Simulation summary

β-HfNI
functional: r2SCAN+rVV10
EFG V_zz (Hf): 3.02 ×10²¹ V/m²
η of the EFG at Hf: 0.00
Hf quadrupolar coupling constant C_Q (absolute value): 246 MHz
highest ν_NQR(Hf): 52.8 MHz
EFG V_zz (N): -1.43 ×10²¹ V/m²
η of the EFG at N: 0.00

rhombohedral MgBa2B6O12 (R-3, rhombohedral)
functional: r2SCAN
m_e*: 0.56 m_0

tetragonal BiAu2Sr5 (I4/mcm, tetragonal)
functional: r2SCAN
net magnetization: 0.016 T
spin polarization at the Fermi level: 19 %

I4/mmm Pa(101) on C2/m As2Te3(100)
functional: r2SCAN+rVV10
remark: this method failed a lab check: work of separation
work of separation W_sep: 2.50 J/m^2

Au2PoS (Cm)
functional: r2SCAN+rVV10
ρλ product along the least favorable axis: 158 ×10⁻¹⁶ Ω m²

monoclinic Pb6Ge4Se4TeS5 (Pm, monoclinic)
functional: PBEsol
cell volume per atom: 25.0 Å3/atom

ZrHfO4 (Pc, monoclinic), pair made of Ga substituting for Hf and La substituting for Hf, ordered alloy
functional: HSE06
remark: shallow levels aren't counted
lowest stable charge state: -2 e

Sr2P7Br (P213)
functional: r2SCAN
nearest-neighbour P–P distance: 2.16 Å
Sr–Br nearest-neighbor distance: 3.14 Å
Sr–P nearest-neighbor distance: 3.14 Å

VPtSe2Te2, sheet, on the lattice of TaPtSe2Te2
functional: PBEsol
remark: doubtful
WF: 4.45 eV

K2USnO6 (Fm-3m)
functional: r2SCAN shifted to the HSE06 gap with spin–orbit coupling
photon energy hν at the 10 per micron onset of direct absorption: 4.39 eV
direct optical absorption coefficient α at λ = 589 nm: 0.00 per μm
ideal solar conversion efficiency of a 0.5 micron thick PV cell without phonon-assisted absorption: 1.1 %

LaCrO3 (Pm-3m)
functional: r2SCAN+U and HSE06
frequency of the strongest IR mode: 641 1/cm
integrated intensity of the strongest infrared absorption band: 2350 km/mol
IR intensity summed over all modes: 5299 km/mol
highest polar LO phonon frequency: 776 1/cm

Sn0.25Zn0.75O (P63mc, hexagonal), random alloy
functional: HSE06
remark: The cell didn't keep the structure that is given, since its atoms moved up to 1.8 Å from their sites, so its values are those of a distorted form
calculated bandgap: 1.82 eV